1. YAg3Zn8 intermetallic (P3m1, #156): r2SCAN meta-GGA interband ε2 (3 eV) 14, interband ε2 (5 eV) 4.8
2. NbMnRuRh (F-43m): r2SCAN meta-GGA interband ε2 (3 eV) 32, interband ε2 (5 eV) 11
3. vanadium ruthenium germanide V2Ru5Ge (Pbam, #55): r2SCAN meta-GGA interband ε2 (0.5 eV) 49, interband ε2 (0.75 eV) 48, interband ε2 (1 eV) 41, interband ε2 (1.25 eV) 45, interband ε2 (1.5 eV) 54, interband ε2 (2 eV) 50
4. CsCl-type SmCd (Pm-3m, #221): r2SCAN meta-GGA interband ε2 (3 eV) 13, interband ε2 (5 eV) 4.4
5. yttrium platinum boride Y2PtB10 (Pbam, #55): r2SCAN meta-GGA interband ε2 (0.5 eV) 35, interband ε2 (0.75 eV) 21, interband ε2 (1 eV) 17, interband ε2 (1.25 eV) 12, interband ε2 (1.5 eV) 12, interband ε2 (2 eV) 11
6. Ba2Cu2Ga (R-3m): r2SCAN+rVV10 interband ε2 (0.5 eV) 43, interband ε2 (0.75 eV) 28, interband ε2 (1 eV) 23, interband ε2 (1.25 eV) 16, interband ε2 (1.5 eV) 12, interband ε2 (2 eV) 8.7
7. MnCu2Zn intermetallic (Fm-3m, #225): r2SCAN meta-GGA interband ε2 (0.5 eV) 32, interband ε2 (0.75 eV) 12, interband ε2 (1 eV) 7.1, interband ε2 (1.25 eV) 22, interband ε2 (1.5 eV) 10, interband ε2 (2 eV) 4.2
8. La4Mg intermetallic (R-3m, #166): r2SCAN meta-GGA interband ε2 (3 eV) 7.4, interband ε2 (5 eV) 3.0
9. Mg3Ni4In2 intermetallic (P-3m1, #164): r2SCAN meta-GGA interband ε2 (0.5 eV) 36, interband ε2 (0.75 eV) 14, interband ε2 (1 eV) 13, interband ε2 (1.25 eV) 15, interband ε2 (1.5 eV) 13, interband ε2 (2 eV) 9.3
10. Pt4In intermetallic (I4/m, #87): r2SCAN meta-GGA interband ε2 (3 eV) 11, interband ε2 (5 eV) 5.7
11. Mg4Pd2Ga5 intermetallic (P2/m, #10): r2SCAN meta-GGA interband ε2 (0.5 eV) 174, interband ε2 (0.75 eV) 88, interband ε2 (1 eV) 66, interband ε2 (1.25 eV) 45, interband ε2 (1.5 eV) 30, interband ε2 (2 eV) 19
12. strontium gallium germanide Sr2Ga3Ge (Pmm2, #25): r2SCAN meta-GGA interband ε2 (3 eV) 14, interband ε2 (5 eV) 6.8
13. Cu3Au2Be2 intermetallic (C2/m, #12): r2SCAN meta-GGA interband ε2 (3 eV) 8.6, interband ε2 (5 eV) 5.9
14. Ti3Zn intermetallic (Pm-3n, #223): r2SCAN meta-GGA interband ε2 (0.5 eV) 90, interband ε2 (0.75 eV) 77, interband ε2 (1 eV) 58, interband ε2 (1.25 eV) 49, interband ε2 (1.5 eV) 37, interband ε2 (2 eV) 24
15. CaAu7Ga2Sn2 intermetallic (Cmmm, #65): r2SCAN meta-GGA interband ε2 (3 eV) 8.9, interband ε2 (5 eV) 4.6
16. CaGaSi (P-6m2): r2SCAN meta-GGA interband ε2 (0.5 eV) 0.00, interband ε2 (0.75 eV) 0.25, interband ε2 (1 eV) 17, interband ε2 (1.25 eV) 16, interband ε2 (1.5 eV) 7.2, interband ε2 (2 eV) 3.4
17. Mg6Ga12Sn (R-3): r2SCAN meta-GGA interband ε2 (3 eV) 12, interband ε2 (5 eV) 2.7
18. Mg4Pd2Pt intermetallic (R-3m, #166): r2SCAN meta-GGA interband ε2 (0.5 eV) 81, interband ε2 (0.75 eV) 55, interband ε2 (1 eV) 31, interband ε2 (1.25 eV) 20, interband ε2 (1.5 eV) 15, interband ε2 (2 eV) 10
19. La2Pt2Au intermetallic (P4/mbm, #127): r2SCAN meta-GGA interband ε2 (0.5 eV) 58, interband ε2 (0.75 eV) 38, interband ε2 (1 eV) 44, interband ε2 (1.25 eV) 24, interband ε2 (1.5 eV) 15, interband ε2 (2 eV) 12
20. Ba2Pd2In3 intermetallic (C2/m, #12): r2SCAN meta-GGA interband ε2 (0.5 eV) 55, interband ε2 (0.75 eV) 36, interband ε2 (1 eV) 28, interband ε2 (1.25 eV) 23, interband ε2 (1.5 eV) 18, interband ε2 (2 eV) 16
21. Y3Ru3Ge2Si (P-62m, #189): r2SCAN meta-GGA interband ε2 (0.5 eV) 4.2, interband ε2 (0.75 eV) 29, interband ε2 (1 eV) 30, interband ε2 (1.25 eV) 24, interband ε2 (1.5 eV) 25, interband ε2 (2 eV) 14
22. Fe3Co5 (R-3m): r2SCAN meta-GGA interband ε2 (0.5 eV) 22, interband ε2 (0.75 eV) 18, interband ε2 (1 eV) 15, interband ε2 (1.25 eV) 10, interband ε2 (1.5 eV) 14, interband ε2 (2 eV) 16
23. NiAs-type PtBi (P63/mmc, #194): r2SCAN meta-GGA interband ε2 (0.5 eV) 42, interband ε2 (0.75 eV) 39, interband ε2 (1 eV) 34, interband ε2 (1.25 eV) 30, interband ε2 (1.5 eV) 25, interband ε2 (2 eV) 21
24. rhodium arsenide RhAs2 (Pnnm, #58): r2SCAN meta-GGA interband ε2 (3 eV) 20, interband ε2 (5 eV) 10
25. LaSb2 (Cmce): r2SCAN+rVV10 interband ε2 (3 eV) 16, interband ε2 (5 eV) 9.3
26. V2NiGa intermetallic (P4/mmm, #123): r2SCAN meta-GGA interband ε2 (0.5 eV) 56, interband ε2 (0.75 eV) 31, interband ε2 (1 eV) 26, interband ε2 (1.25 eV) 24, interband ε2 (1.5 eV) 24, interband ε2 (2 eV) 24
27. Pt (R-3m, #166): r2SCAN meta-GGA interband ε2 (0.5 eV) 146, interband ε2 (0.75 eV) 79, interband ε2 (1 eV) 51, interband ε2 (1.25 eV) 35, interband ε2 (1.5 eV) 27, interband ε2 (2 eV) 19
28. ScTa6Sn6 intermetallic (P6/mmm, #191): r2SCAN meta-GGA interband ε2 (3 eV) 15, interband ε2 (5 eV) 14
29. LaAgPb intermetallic (P63mc, #186): r2SCAN meta-GGA interband ε2 (0.5 eV) 7.1, interband ε2 (0.75 eV) 17, interband ε2 (1 eV) 19, interband ε2 (1.25 eV) 19, interband ε2 (1.5 eV) 33, interband ε2 (2 eV) 26
30. Sc4SnAsSe2 (P2/m): r2SCAN meta-GGA interband ε2 (0.5 eV) 8.3, interband ε2 (0.75 eV) 7.8, interband ε2 (1 eV) 10, interband ε2 (1.25 eV) 10, interband ε2 (1.5 eV) 13, interband ε2 (2 eV) 12
31. barium cobalt palladium nitride Ba2CoPdN (P4/mmm, #123): r2SCAN meta-GGA interband ε2 (0.5 eV) 17, interband ε2 (0.75 eV) 12, interband ε2 (1 eV) 12, interband ε2 (1.25 eV) 11, interband ε2 (1.5 eV) 12, interband ε2 (2 eV) 17
32. barium carbide BaC8 (Fddd, #70): r2SCAN meta-GGA interband ε2 (3 eV) 1.3, interband ε2 (5 eV) 2.9